{"compound": "Pb4C3Ge", "space_group": "Amm2", "method": "r2SCAN meta-GGA", "volume of the unit cell [Å³]": 350.9, "number of atoms in the cell": 16, "volume per atom [Å³]": 21.93}
{"compound": "LiInO₂", "space_group": "R-3m", "method": "r2SCAN meta-GGA", "volume of the unit cell (hexagonal axes, Z = 3) [Å³]": 130.7}
{"compound": "CeZr₂Si₂C", "space_group": "P4/mmm", "method": "DFT (PBE)", "volume of the unit cell (6 atoms) [Å³]": 115.7}
{"compound": "antiperovskite Mg₃AsN", "method": "r2SCAN meta-GGA", "volume of the unit cell [Å³]": 74.30, "number of atoms in the cell": 5}
{"compound": "SC16 GaAs", "space_group": "Pa-3", "method": "PET-OMAD-S (machine-learned potential)", "volume of the unit cell [Å³]": 334.3, "number of atoms in the cell": 16}
{"compound": "NiBiO₄", "space_group": "I4₁md", "method": "r2SCAN meta-GGA", "volume of the unit cell [Å³]": 279.0, "number of atoms in the cell": 24}
{"compound": "MgZrTiO₅", "space_group": "Amm2", "method": "MACE-MPA-0+D3(BJ) (machine-learned potential)", "volume of the unit cell (32 atoms) [Å³]": 405.2}
{"compound": "CsFeF₃", "space_group": "C2/m", "method": "r²SCAN+U", "volume of the unit cell [Å³]": 668.4, "number of atoms in the cell": 40, "volume per atom [Å³]": 16.71}
{"compound": "Cs₂SiBrI₅", "space_group": "I4mm", "method": "r2SCAN meta-GGA", "volume of the unit cell (Z = 2) [Å³]": 758.4}
{"compound": "PtPaSe₄", "space_group": "P2/m", "method": "r²SCAN+rVV10", "volume of the unit cell (Z = 1) [Å³]": 147.7}
{"compound": "Cs₂VOF₅", "space_group": "I4mm", "method": "r²SCAN+D3(BJ)-ATM", "volume of the unit cell [Å³]": 355.7, "number of formula units Z": 2}
{"compound": "CaAl₃Ge", "space_group": "I4mm", "method": "r2SCAN meta-GGA", "volume of the unit cell [Å³]": 204.5, "number of atoms in the cell": 10}
{"compound": "rock-salt CaS", "space_group": "Fm-3m", "method": "DFT (PBE)", "volume of the unit cell (8 atoms) [Å³]": 186.2, "volume per atom [Å³]": 23.27}
{"compound": "MgScLuO4", "space_group": "I4mm", "method": "DFT (PBE)", "volume of the unit cell (14 atoms) [Å³]": 161.7, "volume per atom [Å³]": 11.55}
{"compound": "VReRuGe", "space_group": "P4/nmm", "method": "DFT (PBE)", "volume of the unit cell (Z = 2) [Å³]": 111.4, "volume per atom [Å³]": 13.93}
{"compound": "Cs₂PbGe₂Te₄", "space_group": "C2/m", "method": "r2SCAN meta-GGA", "volume of the unit cell [Å³]": 683.4, "number of formula units Z": 2}
{"compound": "Nb₂WCoB₃", "space_group": "Cmcm", "method": "r2SCAN meta-GGA", "volume of the unit cell (28 atoms) [Å³]": 302.4}
{"compound": "Ba3MgIr2O9", "space_group": "P63/mmc", "method": "r2SCAN meta-GGA", "volume of the unit cell [Å³]": 407.4, "number of atoms in the cell": 30, "volume per atom [Å³]": 13.58}
{"compound": "cubic BAs", "method": "AM05", "volume of the unit cell [Å³]": 108.9, "number of atoms in the cell": 8}
{"compound": "Cs₂(NO₂)Cl", "space_group": "Pmc2₁", "method": "HSE06+D3", "volume of the unit cell (Z = 2) [Å³]": 298.6, "volume per atom [Å³]": 24.88}
{"compound": "SnGe", "space_group": "I-4m2", "method": "DFT (PBEsol)", "volume of the unit cell (4 atoms) [Å³]": 90.03, "volume per atom [Å³]": 22.51}
{"compound": "B2 NbRu", "method": "DFT (PBEsol)", "volume of the unit cell (Z = 1) [Å³]": 30.86, "volume per atom [Å³]": 15.43}
{"compound": "Ti₃NbH₈", "space_group": "Pm-3m", "method": "PET-OMAD-S (machine-learned potential)", "volume of the unit cell (Z = 1) [Å³]": 85.94}
{"compound": "NaLaMgH₆", "space_group": "P3m1", "method": "r2SCAN meta-GGA", "volume of the unit cell (Z = 1) [Å³]": 96.93, "volume per atom [Å³]": 10.77}
{"compound": "Ce₂Pd₉Sb₃", "space_group": "Cmcm", "method": "r2SCAN meta-GGA", "volume of the unit cell [Å³]": 1051, "number of formula units Z": 4}
{"compound": "cubic TaC", "method": "r2SCAN meta-GGA", "volume of the unit cell (Z = 4) [Å³]": 88.85}
{"compound": "Sc4RhPd3", "space_group": "P4/mmm", "method": "vdW-DF3-opt1", "volume of the unit cell [Å³]": 137.4, "number of formula units Z": 1}
{"compound": "Zr₃Co", "space_group": "Cmcm", "method": "r2SCAN meta-GGA", "volume of the unit cell [Å³]": 316.4, "number of atoms in the cell": 16, "volume per atom [Å³]": 19.78}
{"compound": "Na2Li2CaBi2", "space_group": "R-3m", "method": "SCAN+rVV10", "volume of the unit cell (hexagonal axes, 21 atoms) [Å³]": 546.4}
{"compound": "LiAg₁₁V₁₂F₇₂", "space_group": "C2/m", "method": "r2SCAN meta-GGA", "volume of the unit cell (Z = 2) [Å³]": 2842}
{"compound": "L12 TiPd₃", "method": "OFR2", "volume of the unit cell [Å³]": 58.09, "number of formula units Z": 1}
{"compound": "Ta2MoO7", "space_group": "P21/c", "method": "r²SCAN+U+rVV10", "volume of the unit cell (80 atoms) [Å³]": 936.8}